Simulation summary

Crystal & Space group & Theory & Remark & Result \\
\hline
GaAuYMg & #216 & PBEsol & - & unit cell volume 317.5 Å³; number of atoms in the cell 16; volume per atom 19.84 Å³ \\
Rh$_{2}$CrCa & #123 & SevenNet-l3i5 (machine-learned potential) & - & unit cell volume (4 atoms) 66.34 Å³ \\
ordered Hf$_{0.5}$Zr$_{0.5}$S$_{2}$ & #10 & SevenNet-0+D3(BJ) (machine-learned potential) & - & unit cell volume 129.6 Å³; number of atoms in the cell 6; volume per atom 21.60 Å³ \\
LiCu$_{2}$Au & #119 & r²SCAN+SOC & - & unit cell volume (Z = 2) 104.5 Å³ \\
AgRh$_{2}$Si & #123 & r2SCAN & - & cell volume V 56.22 Å³; number of formula units Z 1; volume per atom 14.05 Å³ \\
W$_{5}$NbAl$_{2}$ & #65 & HSE06 & - & cell volume V 505.7 Å³; number of formula units Z 4 \\
YVS4 & I41/a & PBE0-1/3+SOC & - & volume of the conventional unit cell (24 atoms) 514.7 Å³ \\
ScAl2P6 & P6/mmm & MACE-MPA-0 (machine-learned potential) & doubtful: it relaxed to a cell whose proportions differ from the given one's by over 8% & unit-cell volume 172.7 Å³; number of atoms in the cell 9 \\